{"compound": "SrNbS₃", "space_group": "Pm-3m, cubic", "method": "HSE", "cell volume V (Z = 1) [Å³]": 111.5}
{"compound": "TiIn2C", "space_group": "P3m1", "method": "r²SCAN", "volume of the unit cell [Å³]": 146.4, "number of atoms in the cell": 8, "volume per atom [Å³]": 18.30}
{"compound": "In₂Se₃ (indium(III) selenide)", "space_group": "Cm, monoclinic", "method": "PET-MAD-S 1.6+D3(BJ) (machine-learned potential)", "cell volume (10 atoms) [Å³]": 257.7}
{"compound": "C12H4I4Se2S4", "space_group": "P-1", "method": "r2SCAN+rVV10", "unit-cell volume (Z = 1) [Å³]": 455.2, "volume per atom [Å³]": 17.51}